First-principles data

## TiNb2C3 (space group C2/m)
DFT-r2SCAN results
shear modulus: 212 GPa
modulus of elasticity in tension: 514 GPa
Poisson's ratio (μ): 0.21
crystal density: 6.85 g/cm^3
bulk modulus (K): 296 GPa
Ranganathan–Ostoja-Starzewski anisotropy index: 0.10